First-principles data

[the study of a defect in DD-RSH-CAM (with r2SCAN's lattice and size correction)] Ti2PtSr3O9 (P-3c1), substitutional sodium impurity at the strontium site (NaSr): defect's donor level by DD-RSH-CAM, below the conduction-band bottom = 3.77 eV, defect's acceptor level by DD-RSH-CAM, above the valence-band top = 0.77 eV, defect's deepest level by DD-RSH-CAM, from the nearer band edge = 0.77 eV